Compound & Symmetry & Theory & Result \\
\hline
fluorite-type CoSi$_2$ & - & r²SCAN+rVV10 & unit-cell volume 149.5 Å³; number of atoms in the cell 12; volume per atom 12.46 Å³ \\
CSi$_{11}$ & Cm, monoclinic & PET-MAD-S 1.6 (machine-learned potential) & volume of the conventional unit cell 437.9 Å³; number of atoms in the cell 24; volume per atom 18.24 Å³ \\
NbTaCSi & R3m & DFT (PBE) & cell volume V (hexagonal axes) 170.7 Å³; number of atoms in the cell 12; volume per atom 14.22 Å³ \\
CdSiBi2 & I-42d & DFT (PBEsol) & volume of the unit cell (16 atoms) 528.1 Å³ \\
rock-salt InN & - & DFT (PBEsol) & cell volume V (8 atoms) 102.7 Å³ \\
GaAlN$_2$ & P3m1, trigonal & DFT-LDA & volume of the unit cell 42.80 Å³; number of formula units Z 1; volume per atom 10.70 Å³ \\
Ta$_2$WMo$_2$C$_5$ & P3m1, trigonal & DFT (PBEsol) & unit cell volume (Z = 1) 106.3 Å³ \\
In$_2$BP$_2$As & Cm, monoclinic & DFT (PBEsol) & volume of the conventional unit cell 247.7 Å³; number of formula units Z 2 \\
KCu$_2$Cl$_3$ & Cmcm, orthorhombic & r2SCAN meta-GGA & unit-cell volume (Z = 4) 565.0 Å³ \\
ScTiMn$_4$ & F$\bar{4}$3m, cubic & PET-OMat-S (machine-learned potential) & unit cell volume 318.0 Å³; number of formula units Z 4; volume per atom 13.25 Å³ \\
SrCo$_2$Ge$_2$ & I4/mmm, tetragonal & HSE06 hybrid DFT & cell volume 172.2 Å³; number of formula units Z 2; volume per atom 17.22 Å³ \\
TiNbVW & F-43m & AM05 & cell volume V 249.0 Å³; number of atoms in the cell 16 \\